At the PET-MAD-S 1.6+D3(BJ) (machine-learned potential) level, a sheet of Hf2SnS4Se2 (space group Cm) (2 layers) shows a cleavage energy of 0.3 J m⁻².
At the r²SCAN with HSE06's shift level, amorphous Si87P13 oxide (remark: a learned potential made the glass) shows a calculated optical gap E_opt from Tauc extrapolation of 7.914 eV and a RI at 633 nm of 1.477.
According to r²SCAN, PdIrF6 (space group R-3) has a modulus of rigidity of 20.1 GPa, an elastic modulus of 51.5 GPa, a lateral contraction ratio ν of 0.28, a mass density of 6.50 g/cc, a hydrostatic bulk modulus of 36.9 GPa and a universal anisotropy factor A_U of 3.6.
According to r²SCAN+rVV10, the (001) surface of Cu3GeS4 (space group I-42m) has a specific surface energy of 0.8 J m⁻².